Calculated properties

| Formula | Symmetry | Theory | Result |
|---|---|---|---|
| Pb3Ge5 | #6 | DFT (r2SCAN) | unit cell volume 474.5 Å³; number of formula units Z 2 |
| La2InCd | #123 | SCAN+rVV10 | volume of the conventional unit cell (4 atoms) 120.7 Å³ |